Task: estimate the DFT-r2SCAN result for Pd₄AuSc in F4̄3m, #216 (cell parameters taken from ErAuPd₄).
Answer: density of states N(E) averaged over approximately EF ± 0.2 eV 0.601 states/eV per atom, G_Hill 49.41 GPa, VRH-averaged elastic modulus E 131.3 GPa, second-order elastic constant C11 181.6 GPa, second-order elastic constant C12 100.4 GPa and second-order elastic constant C44 56.33 GPa

Task: estimate the SCAN+rVV10 result for PdSc₂Sb₃ in P4̄m2, #115 ((001) in-plane biaxial strain of -1.5%).
Answer: density of states N(E) averaged over approximately EF ± 0.2 eV 0.567 states/eV per atom, E_strain 4.496 meV/atom and half-trace of the in-plane stress tensor (compression negative) -2.211 GPa

Task: estimate the DFT-PBEsol result for 1T-SiTe2 in P-3m1 (remark: doubtful).
Answer: density of states N(E) averaged over approximately EF ± 0.2 eV 0.448 states/eV per atom and Fermi-surface average of vF 5.834 10⁵ m/s

Q: What does r2SCAN+SOC give for SrAg in R-3m?
A: The density of states N(E) averaged over approximately EF ± 0.2 eV is 0.565 states/eV per atom and the Fermi-surface average of vF is 5.567 10⁵ m/s.

Q: What does DFT-PBEsol give for AuWZr₂ in Fm3̄m, #225?
A: The density of states N(E) averaged over approximately EF ± 0.2 eV is 0.767 states/eV per atom, the Fermi-surface average of vF is 4.049 10⁵ m/s, the G_Hill is 56.45 GPa, the VRH-averaged elastic modulus E is 152.3 GPa, the second-order elastic constant C11 is 219.7 GPa and the second-order elastic constant C12 is 143.0 GPa.

Q: What does DFT-r2SCAN give for titanium(III) sulfide in R3̄, #148?
A: The density of states N(E) averaged over approximately EF ± 0.2 eV is 0.588 states/eV per atom.

Task: estimate the r2SCAN+rVV10 result for Fe₄TiSc in F4̄3m, #216 (remark: doubtful).
Answer: density of states N(E) averaged over approximately EF ± 0.2 eV 0.388 states/eV per atom, near-EF spin polarization -16.43 % and largest local magnetic moment (spin contribution) 2.518 Bohr magnetons

Q: What does vdW-DF3-opt2 give for ZrS in P4/nmm (-1.5% biaxial strain in the (110) plane)?
A: The density of states N(E) averaged over approximately EF ± 0.2 eV is 0.656 states/eV per atom, the Fermi-surface average of vF is 4.985 10⁵ m/s, the E_strain is 9.042 meV/atom and the half-trace of the in-plane stress tensor (compression negative) is -5.500 GPa.

Task: estimate the DFT-HSE06 result for InGeS in P4/nmm, #129.
Answer: density of states N(E) averaged over approximately EF ± 0.2 eV 0.283 states/eV per atom

Q: What does DFT-r2SCAN give for Rh₂CrCa in P4/mmm, #123 (pressure: 9 GPa)?
A: The density of states N(E) averaged over approximately EF ± 0.2 eV is 0.615 states/eV per atom, the Fermi-surface average of vF is 4.279 10⁵ m/s, the near-EF spin polarization is 28.29 %, the largest local magnetic moment (spin contribution) is 2.534 Bohr magnetons and the orbital part of the moment on the most strongly magnetic element is 0.012 Bohr magnetons.

Q: What does HSE03 give for PdSr₃La in I4mm, #107 (remark: doubtful: the average over energy may be far from the value at the Fermi level itself, and can even change the other way)?
A: The density of states N(E) averaged over approximately EF ± 0.2 eV is 0.909 states/eV per atom.

Q: What does BEEF-vdW give for AuFe₄Zr in F4̄3m, #216?
A: The density of states N(E) averaged over approximately EF ± 0.2 eV is 0.899 states/eV per atom, the near-EF spin polarization is -56.59 % and the largest local magnetic moment (spin contribution) is 2.300 Bohr magnetons.